Al3B8 (P6/mmm), spin-orbit: if heavy
functional: r2SCAN with the coupling to phonons
linear specific heat coefficient γ_el (r2SCAN, incl. any SOC correction): 6.38 mJ/(mol K²)

orthorhombic LiMg5B10C2 (Amm2), spin-orbit: if heavy
functional: r2SCAN with the coupling to phonons
linear specific heat coefficient γ_el (r2SCAN, incl. any SOC correction): 9.20 mJ/(mol K²)

orthorhombic ScRhSi2 (Pnma)
functional: r2SCAN with the coupling to phonons
linear specific heat coefficient γ_el (r2SCAN, incl. any SOC correction): 1.87 mJ/(mol K²)

rhombohedral Sc2InS (R-3m)
functional: r2SCAN with the coupling to phonons
linear specific heat coefficient γ_el (r2SCAN, incl. any SOC correction): 6.10 mJ/(mol K²)

cubic Tl12As (Im-3)
functional: Eliashberg theory (on r2SCAN's linear response, with PBEsol's spin-orbit correction)
linear specific heat coefficient γ_el (r2SCAN, incl. any SOC correction): 57.75 mJ/(mol K²)
anisotropic Migdal–Eliashberg critical temperature T_c (r²SCAN, SOC-corrected where applicable): 7.3 K
electron-phonon coupling constant: 2.62
isotropic Eliashberg T_c (r2SCAN, SOC-corrected where applicable): 7.2 K
superconducting gap variation across the Fermi surface (r2SCAN, SOC-corrected where applicable): 20 %
intrinsic London penetration depth from r²SCAN, with any correction for spin-orbit coupling: 118 nm

monoclinic Al3Se2S2 (C2/m)
functional: r2SCAN with the coupling to phonons
linear specific heat coefficient γ_el (r2SCAN, incl. any SOC correction): 4.66 mJ/(mol K²)

ZrNbC2 (R-3m), spin-orbit: if heavy
functional: r2SCAN with the coupling to phonons
linear specific heat coefficient γ_el (r2SCAN, incl. any SOC correction): 4.66 mJ/(mol K²)

cubic CoNi3Si8 (Pm-3m)
functional: r2SCAN with the coupling to phonons
linear specific heat coefficient γ_el (r2SCAN, incl. any SOC correction): 4.40 mJ/(mol K²)